Computed values

Task: estimate the DFT-r2SCAN result for a small hole polaron in wollastonite-type calcium metagermanate.
Answer: polaron binding energy 0.74 eV, level position above the VBM 2.05 eV and lattice distortion energy 1.31 eV

Task: estimate the DFT-r2SCAN result for a small electron polaron in tetragonal lanthanum copper oxyselenide (No. 129) (remark: no self-trapped carrier was found).
Answer: polaron binding energy 0.00 eV

Task: estimate the DFT-r2SCAN result for a self-trapped hole in Ag3AuSe2 (I4132) (remark: no self-trapped carrier was found).
Answer: polaron binding energy 0.00 eV

Q: What does r²SCAN+rVV10 give for a small hole polaron in monoclinic BaCa<sub>5</sub>Te<sub>6</sub> (No. 12) (remark: no self-trapped carrier was found)?
A: The polaron binding energy is 0.00 eV.